Simulation summary

| compound | symmetry | case | theory | remark | result | observed |
|---|---|---|---|---|---|---|
| NiZnP | P4/nmm | - | r²SCAN | - | formation enthalpy -0.34 eV per atom | - |
| AgPdTi4 | Cmmm | - | EAM (force field) | doubtful: it relaxed to a cell whose proportions differ from the given one's by over 8% | V/N 17.5 Å³/atom | - |
| FeSc2Ge2 | C2/m | - | r²SCAN | - | elastic modulus c44 61.1 GPa; elastic modulus c55 62.4 GPa; elastic modulus c66 75.1 GPa; elastic modulus c15 -1.4 GPa; elastic modulus c25 2.7 GPa; elastic modulus c35 8.3 GPa | - |
| Bi5Y3O12 | I-43m | - | r²SCAN | - | modulus of elasticity in shear 42 GPa; Young's modulus E 105 GPa | - |
| Nb2Se | P4/nmm | - | r2SCAN+rVV10 | - | Drude plasma frequency 2.92 eV; r.m.s. Fermi speed 3.22 ×10⁵ m/s; ρ0λ product 21.3 ×10⁻¹⁶ Ω m²; ωp,min 2.05 eV; max. plasma freq. 3.27 eV; electrical resistivity times electron mean free path (ρ·λ) for transport along the best axis 17.3 ×10⁻¹⁶ Ω m² | - |
| AlTlTe2 | C2/m | - | r2SCAN+rVV10 | - | formation enthalpy -0.52 eV per atom | - |
| Al3Pt12V | P4/mmm | - | r²SCAN | - | Fermi-level DOS including spin-orbit effects 0.58 per eV per atom; cohesive energy Ec including the spin-orbit interaction 5.49 eV per atom | - |
| Al3PtLu2 | R-3m | - | r²SCAN | - | resistivity ρ at 300 K 20.8 μΩ cm | - |
| NbDySr2O6 | P21/c | missing O atom, 4e Wyckoff site, (x, y, z) = (0.18, 0.02, 0.27) | r2SCAN with HSE06 band edges | further charges may be stable; 4f levels left out | double donor level (+2/+1) above Ev 3.54 eV; double donor level (+2/+1) below Ec 1.33 eV; donor level (+1/0) above Ev 4.37 eV; donor level (+1/0) below Ec 0.50 eV | - |
| Sc4SbTe2Se | P2/m | - | r²SCAN | - | electric field gradient (EFG) Vzz at antimony nuclei 0.30 ×10²¹ V/m²; EFG asymmetry parameter η at the Sb site 0.29; magnitude of e²qQ/h at the Sb site 3.89 MHz; max. NQR freq. (Sb) 1.15 MHz; electric field gradient (EFG) Vzz at selenium nuclei 1.49 ×10²¹ V/m²; EFG asymmetry parameter η at the Se site 0.82 | - |
| Sn3InAs | Cc | - | r2SCAN+rVV10 | - | density 5.61 g cm⁻³; decomposition energy ΔEd (compound minus competing phases) 97 meV/atom; cohesive energy 3.27 eV per atom; density of states at the Fermi energy 0.00 per eV per atom | - |
| RhInSr3O6 | R-3c | conduction electrons | HSE06 with spin–orbit coupling | - | Seebeck coefficient (1e+18 cm⁻³ doping, 600 K) -474 μV/K; Seebeck coefficient (1e+19 cm⁻³ doping, 600 K) -279 μV/K; Seebeck coefficient (1e+20 cm⁻³ doping, 600 K) -112 μV/K | - |
| Ti3Cu4In2 | P-3m1 | - | r²SCAN | - | Drude plasma frequency 2.64 eV; r.m.s. Fermi speed 3.39 ×10⁵ m/s; ρ0λ product 25.8 ×10⁻¹⁶ Ω m²; ωp,min 2.64 eV; max. plasma freq. 2.65 eV; electrical resistivity times electron mean free path (ρ·λ) for transport along the best axis 25.2 ×10⁻¹⁶ Ω m² | - |
| SmKSe2 | R-3m | under an applied pressure of 1.5 GPa | PBEsol | - | relative change in volume ΔV/V0 -3.999 % | - |
| PtPd4MnP | P4/mmm | - | r²SCAN | - | magnitude of ms(Mn) with SOC 4.21 Bohr magnetons; net spin magnetic moment including spin–orbit interaction 4.51 μB per formula unit | - |
| RbSrBr2Cl | Cmcm | - | HSE06 | - | calculated minimum vertical gap between the valence and conduction bands 5.84 eV; calculated band-gap energy (incl. SOC) 5.76 eV | - |
| Sr4FeOsO8 | Cmmm | - | r2SCAN+U | - | hull distance 0.0 meV/atom; density 6.20 g cm⁻³; formation energy E_f calculated with spin–orbit coupling (SOC) -2.543 eV per atom | - |
| PbCa7Te8F48 | R3m | - | r2SCAN0 | - | calculated energy gap 6.82 eV | - |
| SnAlCuSe4 | I-4 | - | HSE06 | - | calculated energy gap 1.59 eV | SnAlCuSe4 (tetragonal): band gap = 1.9 eV |
| NaSe2 (disodium tetraselenide) | I-42d | - | r2SCAN+rVV10 shifted to the HSE06 gap | - | real part of the refractive index at 589 nm with the electric field perpendicular to c 3.33; RI at 589 nm (along c) 2.65 | - |
| C21H24O8S2 | P1 | - | HSE06 | - | calculated energy gap 4.78 eV | - |
| Ba4TeSeI2 | P2/m | - | r2SCAN+rVV10 | - | unscreened free-electron (Drude) plasma energy 3.15 eV; lowest unscreened intraband plasma energy over electric-field directions 3.08 eV; lowest plasmon frequency 1.77 eV; width of the transparent region above the plasmon frequency 1.84 eV; αs (opaque sample) 59 %; light transmittance τv of a 10 nm layer 93 % | - |
| Al3Ca2Ge | R-3m | - | r²SCAN | - | modulus of elasticity in shear 45.8 GPa; Young's modulus E 110 GPa; lateral contraction ratio ν 0.20; density 3.13 g cm⁻³; bulk modulus under hydrostatic loading 61.7 GPa; elastic anisotropy index Aᵁ 0.09 | - |
| Cmcm TaB(010) on Pm-3m BaMoO3(100) | - | - | r2SCAN+rVV10 | - | work of separation (WoS) 3.78 J/m²; shortest film–substrate distance 2.09 Å; ΔΦ (TaB relative to BaMoO3) 1.21 eV | - |
| GaAuHf | F-43m | - | r²SCAN | - | a-axis length 6.225 Å; density 12.26 g cm⁻³; mean distance to the closest neighbouring atom 2.695 Å | - |
| Ba4S3 | R-3m | - | r2SCAN+rVV10 | - | bulk modulus B 30 GPa | - |
| Al4RhY2Ge2 (100) surface | I4/mmm | film 4.2 angstroms in thickness | N12 | - | calculated energy gap 0.00 eV | - |
| rhombohedral KSmS2(0001)/trigonal MgBr2(0001) stack | - | - | r2SCAN+rVV10 | - | work of separation (WoS) 0.13 J/m²; shortest film–substrate distance 3.17 Å; interfacial dipole -0.34 eV | - |
| ordered MgS0.5Te0.5 | P3m1 | -1% strain applied along the [0001] axis | r²SCAN | - | strain energy Es 0.482 meV/atom; uniaxial stress σ (positive in tension) -0.547 GPa | - |
| RbYbO2 | R-3m | - | r²SCAN | - | magnetic moment 0.25 μB/atom | - |
| YAgSe2 | P212121 | - | HSE06 | - | electronic contribution to the dielectric constant 7.13; refraction index 2.67; Δn 0.123; R (below Eg) 0.207; electronic polarizability 16.0 Å³ per formula unit | - |
| CoRhTa4 | P4/mcc | - | r²SCAN | - | DOS within ~0.4 eV of EF 0.797 states/eV per atom | - |